PBE+U run on GdAl₃C₃ (P6₃/mmc) finished: unit cell volume = 180.2 Å³, number of formula units Z = 2